Calculated properties

With EAM (force field), we obtain for NiPd<sub>2</sub>Fe (No. 123) (remark: doubtful: the cell and its end members may not have kept one structure) a mixing energy relative to Ni<sub>3</sub>Fe and Pd<sub>3</sub>Fe in the Pm-3m structure of 29.26 meV/atom.